Calculated properties

When Hg at the Zn position in Cs3ZnH5 (space group I4/mcm, #140) (1 in 4) is calculated with HSE06 hybrid DFT, the substitution energy is 0.74 eV.
We ran HSE06 hybrid DFT on B at the C position (site 2 of 3) in Ta4TiC5 (space group R-3m, #166) (1 in 20) and found that its substitution energy is 0.04 eV.
We ran r2SCAN meta-GGA on C at the N position in SrNiSiN (space group P4/nmm, #129) (1 in 8) and found that its substitution energy is 3.08 eV.
When Ru at the Si position in Co3Si (space group P63/mmc, #194) (1 in 6) is calculated with HSE06 hybrid DFT, the substitution energy is 3.11 eV.
We ran PET-MAD-S 1.6 (machine-learned potential) on N at the S position (next to 1 Ti) in Ti2Sn3S6Se4 (space group P-1, #2) (1 in 12) (remark: doubtful: it includes the strain energy of another functional's geometry) and found that its substitution energy is 1.94 eV.
When Ca substituting for Sr in SrY2O4 (space group Cmcm) (1 in 4) is calculated with DFT (PBEsol), the substitution energy is -0.07 eV.
When N substituting for C (next to 4 W) in W2TiSiC4 (space group P3m1) (1 in 16) is calculated with r2SCAN meta-GGA, the substitution energy is -1.08 eV.
When Sn at the Bi position in Cu4BiP10 (space group R3m, #160) (1 in 4) is calculated with PBEsol+D3(BJ) (remark: doubtful: it includes the strain energy of another functional's geometry), the substitution energy is -0.70 eV.